When Cs2RuTe3O12 [#166] is calculated with r²SCAN, the volume of the conventional unit cell (hexagonal axes) is 794.3 Å³ and the number of formula units Z is 3.

We ran GGA-PBEsol on Ba3In2O3S3 [#44] and found that its unit-cell volume (22 atoms) is 504.9 Å³.

When Ti2InB [#194] is calculated with GGA-PBE, the cell volume is 131.3 Å³ and the number of atoms in the cell is 8.

When Sc4InN5 [#87] is calculated with GGA-PBEsol, the conventional cell volume is 229.5 Å³, the number of formula units Z is 2 and the volume per atom is 11.47 Å³.

We ran r²SCAN on Cs2WOBr5 [I4mm] (remark: doubtful: a missing or small moment may come from starting with too little spin, or none) and found that its volume of the conventional unit cell is 615.9 Å³ and its number of formula units Z is 2.

When AlBrCl4 [#15] is calculated with rev-vdW-DF2, the unit cell volume (24 atoms) is 625.4 Å³.

When CsLi2Cl3 [#63] is calculated with rev-vdW-DF2, the unit cell volume (24 atoms) is 632.7 Å³ and the volume per atom is 26.36 Å³.

When Zr3AlN [#221] is calculated with GGA-PBEsol, the unit cell volume (Z = 1) is 86.11 Å³ and the volume per atom is 17.22 Å³.

When OsBi6O12 [#148] is calculated with r2SCAN+D3(BJ), the volume of the unit cell (hexagonal axes, Z = 3) is 849.3 Å³.

We ran PET-OMAD-S (machine-learned potential) on cesium tribromide [#2] and found that its volume of the conventional unit cell (8 atoms) is 358.5 Å³ and its volume per atom is 44.82 Å³.

When Ca3Nb4O12F2 [R-3m] is calculated with r²SCAN, the unit cell volume (hexagonal axes) is 850.5 Å³, the number of formula units Z is 3 and the volume per atom is 13.50 Å³.

We ran PET-OMat-S+D3(BJ) (machine-learned potential) on SrGeN2 [I-42d] and found that its volume of the unit cell (Z = 4) is 229.5 Å³ and its volume per atom is 14.35 Å³.

We ran GGA-PBEsol on NaBe4P3 [C2/m] and found that its unit-cell volume (16 atoms) is 226.4 Å³.

We ran SevenNet-0 (machine-learned potential) on CaCrF5 [#71] and found that its unit cell volume is 213.6 Å³ and its number of formula units Z is 2.

We ran r²SCAN on Au2AgSn [P4/mmm] and found that its unit cell volume (4 atoms) is 77.38 Å³.

We ran GFN1-xTB (tight binding) on BAs [Fmm2] and found that its cell volume V (Z = 4) is 140.7 Å³ and its volume per atom is 17.59 Å³.

We ran r²SCAN on MgCr5Se8 [#216] and found that its cell volume V is 1211 Å³ and its number of atoms in the cell is 56.

We ran GGA-PBEsol on Bi2FeAlO6 [#146] (remark: not the ground state) and found that its cell volume (hexagonal axes) is 351.8 Å³ and its number of atoms in the cell is 30.

When full-Heusler Co2FeAl is calculated with r²SCAN, the unit cell volume is 180.6 Å³, the number of atoms in the cell is 16 and the volume per atom is 11.29 Å³.

We ran r2SCAN+U+rVV10 on Mg2MnI6 [#162] and found that its unit cell volume is 307.5 Å³, its number of atoms in the cell is 9 and its volume per atom is 34.17 Å³.

When MgTeO4 [#14] is calculated with r2SCAN+rVV10, the unit cell volume (Z = 2) is 132.6 Å³.

When Ru2CuAl3 [#65] is calculated with r2SCAN+rVV10, the cell volume (12 atoms) is 156.3 Å³.

When HfTaN2 [#166] is calculated with r²SCAN, the cell volume V (hexagonal axes, 12 atoms) is 132.8 Å³ and the volume per atom is 11.07 Å³.

When Al4TeSeS2 [#42] is calculated with GGA-PBEsol, the cell volume is 722.5 Å³ and the number of formula units Z is 4.